First-principles data

Task: estimate the DFT (PBE) result for R8 Si (space group R-3).
Answer: cell volume V (hexagonal axes, 24 atoms) 437.4 Å³

Q: What does DFT (PBEsol) give for Sr2Cu3InO7 (space group Pmmm)?
A: The cell volume V (Z = 1) is 158.9 Å³.

Q: What does MACE-MPA-0 (machine-learned potential) give for GeSiCSn (space group P3m1, trigonal)?
A: The cell volume V is 74.79 Å³ and the number of atoms in the cell is 4.

Task: estimate the BLYP result for CuIr<sub>6</sub>Fe (space group P4/mmm, tetragonal) (remark: doubtful).
Answer: cell volume V (Z = 1) 117.9 Å³ and volume per atom 14.74 Å³

Task: estimate the DFT (r2SCAN) result for AgNi<sub>4</sub>Ca<sub>2</sub>Sb<sub>3</sub> (space group P-4m2, tetragonal).
Answer: cell volume V (Z = 1) 190.6 Å³

Task: estimate the rev-vdW-DF2 result for AuBS<sub>2</sub> (space group I-42d, tetragonal).
Answer: cell volume V (16 atoms) 256.4 Å³

Q: What does MS2 give for tetragonal TlInSe2 (space group I4/mcm)?
A: The cell volume V is 446.6 Å³ and the number of formula units Z is 4.

Task: estimate the PET-OMat-S (machine-learned potential) result for MgCdHgS3 (space group Imm2).
Answer: cell volume V (12 atoms) 304.1 Å³ and volume per atom 25.34 Å³

Task: estimate the PET-MAD-S 1.6 (machine-learned potential) result for TiNb4Mo5 (space group P4/mmm).
Answer: cell volume V (10 atoms) 167.0 Å³

Q: What does r²SCAN+rVV10 give for Ni<sub>2</sub>HfP<sub>2</sub> (space group P-3m1, trigonal)?
A: The cell volume V is 69.88 Å³ and the number of formula units Z is 1.

Task: estimate the r²SCAN+rVV10 result for PdK<sub>2</sub>Cs<sub>2</sub>Te<sub>2</sub>Cl<sub>2</sub> (space group Pbam, orthorhombic).
Answer: cell volume V (18 atoms) 592.0 Å³

Task: estimate the MACE-MPA-0 (machine-learned potential) result for GaScO<sub>3</sub> (space group R3c, rhombohedral).
Answer: cell volume V (hexagonal axes, 30 atoms) 328.6 Å³